Calculated properties

[r²SCAN with HSE06 band edges] Ag₂BeGeSe₄ (space group I4̄), selenium-on-germanium antisite (SeGe) (remark: further charges may be stable): ZPL (h⁺ capture at q = -1) = 1.27 eV, Franck–Condon shift for hole capture at charge -1 = 0.48 eV, avg. phonon energy (h⁺ capture at q = -1) = 13 meV, lower bound on the Huang–Rhys factor S for hole capture in charge state -1 = 37.0, classical hole capture barrier (q = -1) = 0.33 eV, vertical emission energy for radiative hole capture by the -1 state = 0.79 eV
[r²SCAN+rVV10 with HSE06 band edges] BiIn₂GaS₆ (bismuth indium gallium sulfide) (space group P2₁/m), indium-on-bismuth antisite (InBi) (remark: further charges may be stable): ZPL (h⁺ capture at q = -1) = 1.98 eV, Franck–Condon shift for hole capture at charge -1 = 0.45 eV, avg. phonon energy (h⁺ capture at q = -1) = 24 meV, lower bound on the Huang–Rhys factor S for hole capture in charge state -1 = 18.4, classical hole capture barrier (q = -1) = 1.31 eV, vertical emission energy for radiative hole capture by the -1 state = 1.53 eV
[r²SCAN+rVV10 with HSE06 band edges] chalcopyrite AgGaSe₂, selenium-on-gallium antisite (SeGa): ZPL (h⁺ capture at q = -1) = 0.74 eV, Franck–Condon shift for hole capture at charge -1 = 0.19 eV, avg. phonon energy (h⁺ capture at q = -1) = 17 meV, classical hole capture barrier (q = -1) = 0.41 eV, vertical emission energy for radiative hole capture by the -1 state = 0.55 eV, FWHM at 300 K of the luminescence from hole capture by a centre of charge -1 = 0.24 eV
[r²SCAN with HSE06 band edges] BaDy2PdO5 (space group P4/mbm), N on O's site, site 8k at 0.36 0.86 0.26: zero-phonon line (ZPL) for electron capture at q = 0 = 2.09 eV, reorganization energy for electron capture by the q = 0 defect = 0.68 eV, mean energy of the phonons coupled to electron capture by a center of charge 0 = 52 meV, lower limit on the Huang–Rhys factor for electron capture by a center of charge 0 = 13.1, emission peak energy for radiative electron capture in charge state 0 = 1.41 eV
[hybrid DFT (HSE06)] beta-Lu₂Si₂O₇, zirconium substituting for lutetium (ZrLu): ZPL (h⁺ capture at q = 0) = 5.28 eV, Franck–Condon shift for hole capture at charge 0 = 1.09 eV, avg. phonon energy (h⁺ capture at q = 0) = 82 meV, lower bound on the Huang–Rhys factor S for hole capture in charge state 0 = 13.3, classical hole capture barrier (q = 0) = 4.03 eV, vertical emission energy for radiative hole capture by the 0 state = 4.19 eV
[hybrid DFT (HSE06)] 2H-AlN, platinum substituting for aluminum (PtAl): ZPL (h⁺ capture at q = -1) = 2.83 eV, Franck–Condon shift for hole capture at charge -1 = 0.62 eV, avg. phonon energy (h⁺ capture at q = -1) = 72 meV, lower bound on the Huang–Rhys factor S for hole capture in charge state -1 = 8.5, classical hole capture barrier (q = -1) = 2.00 eV, vertical emission energy for radiative hole capture by the -1 state = 2.22 eV
[hybrid DFT (HSE06)] α-Al₂O₃ (space group R3̄c), beryllium substituting for aluminum (BeAl): zero-phonon line (ZPL) for electron capture at q = 0 = 6.88 eV, reorganization energy for electron capture by the q = 0 defect = 1.44 eV, mean energy of the phonons coupled to electron capture by a center of charge 0 = 79 meV, lower limit on the Huang–Rhys factor for electron capture by a center of charge 0 = 18.3, classical nonradiative multiphonon (NMP) barrier for electron capture in charge state 0 = 5.12 eV, emission peak energy for radiative electron capture in charge state 0 = 5.44 eV
[r²SCAN with HSE06 band edges] valentinite (Sb₂O₃), antimony interstitial (Sbᵢ): ZPL (h⁺ capture at q = -1) = 1.70 eV, Franck–Condon shift for hole capture at charge -1 = 1.11 eV, vertical emission energy for radiative hole capture by the -1 state = 0.59 eV, FWHM at 300 K of the luminescence from hole capture by a centre of charge -1 = 0.58 eV
[DD-RSH-CAM] hexagonal BN, nitrogen interstitial (Nᵢ): zero-phonon line (ZPL) for electron capture at q = 0 = 3.75 eV, reorganization energy for electron capture by the q = 0 defect = 1.37 eV, emission peak energy for radiative electron capture in charge state 0 = 2.38 eV, photoluminescence linewidth at 300 K for recombination of a conduction-band electron with the defect in charge state 0 = 0.84 eV
[r²SCAN with HSE06 band edges] Ca2Ti3O8 (space group C2/m), Ca on Ti's site, site 4h at 0 0.27 0.5 (remark: further charges may be stable): zero-phonon line (ZPL) for electron capture at q = -1 = 3.25 eV, reorganization energy for electron capture by the q = -1 defect = 1.45 eV, mean energy of the phonons coupled to electron capture by a center of charge -1 = 59 meV, lower limit on the Huang–Rhys factor for electron capture by a center of charge -1 = 24.7, classical nonradiative multiphonon (NMP) barrier for electron capture in charge state -1 = 0.56 eV, emission peak energy for radiative electron capture in charge state -1 = 1.80 eV
[r²SCAN+rVV10 with HSE06 band edges] CsNb₄Br₁₁ (cesium niobium bromide) (space group Pmma), selenium substituting for bromine (SeBr), Wyckoff 4j, x = 0.09, y = 0.5, z = 0.22: ZPL (h⁺ capture at q = -1) = 0.89 eV, Franck–Condon shift for hole capture at charge -1 = 0.28 eV, avg. phonon energy (h⁺ capture at q = -1) = 20 meV, lower bound on the Huang–Rhys factor S for hole capture in charge state -1 = 14.0, classical hole capture barrier (q = -1) = 0.34 eV, vertical emission energy for radiative hole capture by the -1 state = 0.62 eV
[r²SCAN with HSE06 band edges] MoO3 (space group Pna21), Ta on Mo's site: zero-phonon line (ZPL) for electron capture at q = 0 = 2.16 eV, mean energy of the phonons coupled to electron capture by a center of charge 0 = 64 meV
[r²SCAN with HSE06 band edges] V₂Te₂O₉ (space group P2₁/c), nitrogen substituting for oxygen (N_O), on the 4e position, fractional coordinates 0.19, 0.64, 0.95: zero-phonon line (ZPL) for electron capture at q = 0 = 1.91 eV, reorganization energy for electron capture by the q = 0 defect = 0.73 eV, mean energy of the phonons coupled to electron capture by a center of charge 0 = 57 meV, lower limit on the Huang–Rhys factor for electron capture by a center of charge 0 = 12.7, classical nonradiative multiphonon (NMP) barrier for electron capture in charge state 0 = 0.48 eV, emission peak energy for radiative electron capture in charge state 0 = 1.19 eV
[r²SCAN+rVV10 with HSE06 band edges] MgZnSe₂ (magnesium zinc selenide) (space group R3m), fluorine substituting for selenium (FSe), Wyck. 3a, frac. coords. 0 0 0.62 (remark: further charges may be stable): ZPL (h⁺ capture at q = -1) = 2.37 eV, Franck–Condon shift for hole capture at charge -1 = 0.99 eV, avg. phonon energy (h⁺ capture at q = -1) = 24 meV, lower bound on the Huang–Rhys factor S for hole capture in charge state -1 = 40.9, classical hole capture barrier (q = -1) = 0.48 eV, vertical emission energy for radiative hole capture by the -1 state = 1.38 eV
[r²SCAN with HSE06 band edges] GeSiS4 (space group I-4), Si vacancy (remark: further charges may be stable): zero-phonon line (ZPL) for electron capture at q = +2 = 2.37 eV, reorganization energy for electron capture by the q = +2 defect = 0.64 eV, emission peak energy for radiative electron capture in charge state +2 = 1.72 eV, photoluminescence linewidth at 300 K for recombination of a conduction-band electron with the defect in charge state +2 = 0.45 eV
[r²SCAN with HSE06 band edges] Al₈SbAs₇ (space group F4̄3m), chromium substituting for aluminum (CrAl), on the 16e position, fractional coordinates 0.13, 0.13, 0.13: ZPL (h⁺ capture at q = -1) = 1.22 eV, Franck–Condon shift for hole capture at charge -1 = 0.14 eV, avg. phonon energy (h⁺ capture at q = -1) = 33 meV, lower bound on the Huang–Rhys factor S for hole capture in charge state -1 = 4.1, classical hole capture barrier (q = -1) = 2.15 eV, vertical emission energy for radiative hole capture by the -1 state = 1.08 eV
[r²SCAN with HSE06 band edges] half-Heusler DyPtSb, oxygen substituting for antimony (OSb): zero-phonon line (ZPL) for electron capture at q = 0 = 0.53 eV, reorganization energy for electron capture by the q = 0 defect = 0.11 eV, emission peak energy for radiative electron capture in charge state 0 = 0.42 eV, photoluminescence linewidth at 300 K for recombination of a conduction-band electron with the defect in charge state 0 = 0.18 eV
[r²SCAN with HSE06 band edges] Sr₃WO₆ (strontium tungsten oxide) (space group R3̄), hydrogen at an interstitial site (Hᵢ): ZPL (h⁺ capture at q = 0) = 3.63 eV, Franck–Condon shift for hole capture at charge 0 = 0.99 eV, avg. phonon energy (h⁺ capture at q = 0) = 76 meV, lower bound on the Huang–Rhys factor S for hole capture in charge state 0 = 12.9, classical hole capture barrier (q = 0) = 1.77 eV, vertical emission energy for radiative hole capture by the 0 state = 2.64 eV
[r²SCAN with HSE06 band edges] SrBiO₂Br (space group Cmcm), selenium substituting for bromine (SeBr): zero-phonon line (ZPL) for electron capture at q = 0 = 3.09 eV, reorganization energy for electron capture by the q = 0 defect = 0.59 eV, mean energy of the phonons coupled to electron capture by a center of charge 0 = 39 meV, lower limit on the Huang–Rhys factor for electron capture by a center of charge 0 = 15.1, classical nonradiative multiphonon (NMP) barrier for electron capture in charge state 0 = 2.63 eV, emission peak energy for radiative electron capture in charge state 0 = 2.49 eV
[r²SCAN with HSE06 band edges] zincblende GaP, phosphorus-site vacancy (VP) (remark: further charges may be stable): ZPL (h⁺ capture at q = 0) = 1.19 eV, Franck–Condon shift for hole capture at charge 0 = 0.39 eV, avg. phonon energy (h⁺ capture at q = 0) = 20 meV, lower bound on the Huang–Rhys factor S for hole capture in charge state 0 = 19.4, classical hole capture barrier (q = 0) = 0.41 eV, vertical emission energy for radiative hole capture by the 0 state = 0.80 eV
[r²SCAN with HSE06 band edges] SbO₂F (space group Cc), carbon substituting for oxygen (CO), Wyck. 4a, frac. coords. 0.24 0.38 0.26 (remark: further charges may be stable): ZPL (h⁺ capture at q = +2) = 2.11 eV, Franck–Condon shift for hole capture at charge +2 = 1.03 eV, avg. phonon energy (h⁺ capture at q = +2) = 50 meV, lower bound on the Huang–Rhys factor S for hole capture in charge state +2 = 20.5, classical hole capture barrier (q = +2) = 0.28 eV, vertical emission energy for radiative hole capture by the +2 state = 1.08 eV
[r²SCAN with HSE06 band edges] BaCaGa₄O₈ (barium calcium gallium oxide) (space group Imm2), calcium-on-barium antisite (CaBa): zero-phonon line (ZPL) for electron capture at q = +1 = 3.71 eV, reorganization energy for electron capture by the q = +1 defect = 1.60 eV, mean energy of the phonons coupled to electron capture by a center of charge +1 = 49 meV, lower limit on the Huang–Rhys factor for electron capture by a center of charge +1 = 32.3, classical nonradiative multiphonon (NMP) barrier for electron capture in charge state +1 = 0.70 eV, emission peak energy for radiative electron capture in charge state +1 = 2.11 eV
[r²SCAN with HSE06 band edges] Mg2SnGeN4 (space group Pmn21), C on N's site, site 4b at 0.23 0.82 0.11 (remark: further charges may be stable): ZPL (h⁺ capture at q = -1) = 1.85 eV, Franck–Condon shift for hole capture at charge -1 = 0.51 eV, avg. phonon energy (h⁺ capture at q = -1) = 58 meV, lower bound on the Huang–Rhys factor S for hole capture in charge state -1 = 8.8, classical hole capture barrier (q = -1) = 0.89 eV, vertical emission energy for radiative hole capture by the -1 state = 1.34 eV
[r²SCAN with HSE06 band edges] Ca₃Cu₂Zn₂As₄ (calcium copper zinc arsenide) (space group P3̄m1), lanthanum substituting for calcium (LaCa), Wyck. 1a, frac. coords. 0 0 0: ZPL (h⁺ capture at q = 0) = 0.35 eV, Franck–Condon shift for hole capture at charge 0 = 0.11 eV, vertical emission energy for radiative hole capture by the 0 state = 0.23 eV, FWHM at 300 K of the luminescence from hole capture by a centre of charge 0 = 0.18 eV